Calculated properties

RbCeAuTe3 [No. 63] / r2SCAN+rVV10 shifted to the HSE06 gap / calculated absorption onset relative to the band gap: 0.51 eV / photon energy at which the direct absorption coefficient reaches 10 μm⁻¹: 1.73 eV / absorption coefficient at 589 nm from direct transitions: 27 per μm / photovoltaic efficiency limit of a 0.5 μm film from direct optical transitions: 18.9 %
SrCdIn [No. 12] / PET-OMat-S (machine-learned potential) / volume: 30.2 Å³ per atom
LiYS2 [No. 164] / SOGGA / harmonic average of the effective mass of holes over crystal directions: 0.520 m0 / VRH shear modulus G: 30.48 GPa / modulus of elasticity (Hill average): 75.66 GPa / stiffness matrix element C11: 120.3 GPa / stiffness matrix element C12: 35.60 GPa
CuTaO3 [No. 12], evaluated at temperature T = 300 K / r2SCAN / upper cut-off frequency enclosing 50% of the integrated spectral thermal conductivity κ(ω): 33 cm^-1 / upper cut-off frequency enclosing 90% of the integrated spectral thermal conductivity κ(ω): 160 cm^-1
Ca3Cr2O7 [No. 36] / r2SCAN+U / lattice vibrational free energy at 50 K: 65 meV per atom / lattice vibrational free energy at 100 K: 64 meV per atom / lattice vibrational free energy at 200 K: 56 meV per atom / lattice vibrational free energy at 298 K: 40 meV per atom / lattice vibrational free energy at 600 K: -44 meV per atom / lattice vibrational free energy at 1000 K: -211 meV per atom
L12 MnPt3 [No. 221] / PBEsol / current-weighted electron mean free path at 300 K: 14 nm / current polarization (j_maj − j_min)/(j_maj + j_min): 50 %
rucklidgeite (PbBi2Te4), evaluated at temperature T = 300 K / r2SCAN+rVV10 / median vg (heat carriers, highest-κ direction): 0.89 km s⁻¹ / median phonon scattering time for heat-carrying modes in the direction of best heat conduction: 14 ps
P-6m2 LiPd (10-11) deposited on I-42m Zr3GeO8 (103) / r2SCAN+rVV10 / shortest interatomic distance across the interface: 1.81 Å / interface dipole: -2.22 eV
Cu3Au4In [No. 139] / r2SCAN / G: 21 GPa / Young's modulus E: 61 GPa
RbY2TlSe4 [P-6m2], +2% biaxial strain in the (11-20) plane / SG4 / harmonic average of the effective mass of holes over crystal directions: 0.574 m0 / strain energy per atom: 5.440 meV per atom / mean in-plane normal stress in the tension-positive convention: 1.537 GPa
Fe5Sn [No. 12] / r2SCAN (remark: metallic, and in good metals electrons carry most of the heat) / bulk/shear modulus ratio: 2.02 / speed of longitudinal sound waves: 5.49 km s⁻¹ / shear wave velocity: 3.00 km s⁻¹ / average elastic wave velocity vm: 3.34 km s⁻¹ / Debye temperature (ΘD): 422 K / κ_min: 1.1 W/(m·K)
zinc-blende GaAs [No. 216], B_Ga–Se_As complex / r2SCAN / lowest obtained energy ΔE_min at 4.7 Å defect spacing and charge +1, measured from the closest-pair configuration: -0.24 eV
B6P2AsSb3 [No. 156] / PBEsol / calculated energy gap: 0.00 eV
In2Te3 [No. 109], point defect F_Te, Wyckoff position 8b at (0, 0.24, 0.23), most favourable chemical potential limit for the defect / r2SCAN+rVV10 with HSE06 band edges / E_form (EF at midgap): 1.16 eV
C16H36Ag2N8O8 [P-1] / r2SCAN+rVV10 / elastic constant C24: -2.5 GPa / elastic constant C25: 1.5 GPa / elastic constant C26: 0.8 GPa / elastic constant C34: 1.2 GPa / elastic constant C35: -2.9 GPa / elastic constant C36: 0.2 GPa
rutile GeO2 [No. 136], As_Ge–Sb_Ge complex / HSE06 / charge-state transition level (+2/0) referenced to the VBM: 3.21 eV / charge-state transition level (+2/0) under the CBM: 0.53 eV
Li3VTe4 [P-43m] / PET-OMAD-S (machine-learned potential) / enthalpy of formation: -0.54 eV atom⁻¹
Rb8Co3O8 [No. 12] / r2SCAN+U / enthalpy of formation: -1.38 eV atom⁻¹
Cu2NiSn3S8 [No. 166] / r2SCAN / energy above hull (E_hull): 0.0 meV per atom / cohesive energy: 3.78 eV atom⁻¹ / D_calc: 4.83 g cm⁻³ / SOC-corrected formation energy: -0.499 eV atom⁻¹ [measured: Cu2NiSn3S8 (cubic, Fd-3m): density = 4.85 g/cm³ (X-ray density)]
SrAl2SiO3N2 [No. 19] / r2SCAN / magnetization M: 0.00 μB per atom
YCr2S4 [No. 74] / r2SCAN shifted to the HSE06 gap / n∞: 2.64 / optical dielectric constant: 6.94 / optical constant n at 589 nm: 3.21 / birefringence in the long-wavelength limit: 0.142 / optical birefringence at 589 nm: 0.688 / photon energy at which the direct absorption coefficient reaches 1 μm⁻¹: 2.03 eV
La3Ir2Si2 [No. 63] / r2SCAN / G: 39.3 GPa / Young's modulus E: 104 GPa / Poisson coefficient: 0.32 / D_calc: 9.09 g cm⁻³ / bulk modulus (K): 95.8 GPa / universal elastic anisotropy index: 0.19
Y3GaO6 [No. 36], O 1s core level, reference: IrO2, in space group 136 / r2SCAN / electron binding energy with the valence band edge Ev taken as zero: 527.91 eV / XPS chemical shift: -2.09 eV / initial-state contribution to the binding energy shift: -3.82 eV / relaxation contribution to the binding energy shift: 1.73 eV
Ho2CdS4 [No. 227], evaluated at temperature T = 600 K / r2SCAN+rVV10 / upper cut-off frequency enclosing 50% of the integrated spectral thermal conductivity κ(ω): 27 cm^-1 / upper cut-off frequency enclosing 90% of the integrated spectral thermal conductivity κ(ω): 97 cm^-1